Calculated properties

[DFT (LDA)] monoclinic O2BrF in Cc: computed E_gap = 3.1 eV